- MgHg2Te3 [I-4m2]: SevenNet-l3i5 (machine-learned potential) conventional cell volume (Z = 2) 436.0 Å³
- TaNbO5 [P2/m, no. 10]: MACE-MPA-0 (machine-learned potential) (remark: doubtful: it relaxed to a cell whose proportions differ from the given one's by over 8%) conventional cell volume 245.1 Å³, number of atoms in the cell 14, volume per atom 17.51 Å³
- Pd5PbP [P4/mmm, no. 123]: GGA-PBEsol conventional cell volume (Z = 1) 110.2 Å³, volume per atom 15.75 Å³
- stannic oxide (SnO2) [P6_222, no. 180]: GGA-PBEsol conventional cell volume (9 atoms) 204.0 Å³
- hafnium orthosilicate (HfSiO4) [F-43m, no. 216]: GGA-PBEsol conventional cell volume 554.7 Å³, number of atoms in the cell 24
- yttrium(III) oxide (Y2O3) [R-3c, no. 167]: MACE-MPA-0 (machine-learned potential) conventional cell volume (hexagonal axes, 30 atoms) 448.4 Å³
- Na2Sr(CO3)2 [P1, no. 1]: r²SCAN conventional cell volume 143.7 Å³, number of atoms in the cell 11
- Cs2LuCl5 [Fddd, no. 70]: GGA-PBE conventional cell volume 2806 Å³, number of formula units Z 8
- LaPtBiSb [P4/nmm, no. 129]: r²SCAN conventional cell volume (8 atoms) 216.7 Å³
- SnPt2Se6 [P-3m1, no. 164]: rev-vdW-DF2 conventional cell volume (9 atoms) 202.7 Å³
- Cd4S3Te [Cm, no. 8]: GGA-PBEsol conventional cell volume 429.7 Å³, number of formula units Z 2
- BaNiS2 [P4/nmm]: GGA-PBEsol conventional cell volume 164.9 Å³, number of formula units Z 2